{"compound": "Al₃CuN₅Ta", "space_group": "No. 160", "method": "HSE06 hybrid DFT", "conventional cell volume (hexagonal axes) [Å³]": 335.1, "number of formula units Z": 3}